DFT results

Calculations on Mg(0001) with a NdZn(111) overlayer with r2SCAN+rVV10 yield a work of separation (WoS) of 1.62 J/m², a shortest interfacial contact distance of 2.63 Å and a contact potential difference Φ(film) − Φ(substrate) of -0.230 eV. Calculations on Sr2Si3O8 in P21/c with G₀W₀@r2SCAN yield a theoretical difference between the direct and fundamental G0W0 band gaps without excitonic effects of 0.00 eV. Calculations on a (100) slab of TiCuGeSi in #129 (9.0 Å film) with r2SCAN+rVV10 yield a workfunction of 4.69 eV. Calculations on a neutral lanthanum-site vacancy (V_La) in La2AsSe in #141 (32-atom cell, from the pure elements) with r2SCAN+SOC (remark: doubtful: it includes the strain energy of another functional's geometry) yield a defect formation enthalpy ΔH_f of 3.44 eV. Calculations on MgAu5Zn6 in #71 with r2SCAN yield an absorptive part of the interband relative permittivity at 0.5 eV of 142, an absorptive part of the interband relative permittivity at 0.75 eV of 65, an absorptive part of the interband relative permittivity at 1 eV of 32, an absorptive part of the interband relative permittivity at 1.25 eV of 23, an absorptive part of the interband relative permittivity at 1.5 eV of 21 and an absorptive part of the interband relative permittivity at 2 eV of 16. With r2SCAN, we obtain for La2Pd4ZnGe3 in #115 a cell volume per atom of 19.4 Å3/atom. With PET-OMat-S (machine-learned potential), we obtain for CaTlInPbCl6 in #146 a softest optical mode frequency at q = 0 (negative if unstable) of 34.91 1/cm. With r2SCAN, we obtain for Cu2MnAl Heusler alloy an E_f of -0.23 eV/atom.